First-principles data

rhombohedral CoCr(BO₃)₂ [R3̄], temperature: 300; Boltzmann equation in r2SCAN+U; mean width of the phonons, as a share of their frequency, at 300 K by the Boltzmann equation in r2SCAN+U 0.61 %; share of the lattice thermal conductivity that is tunnelling between modes at 300 K by the Boltzmann equation in r2SCAN+U 0.64 %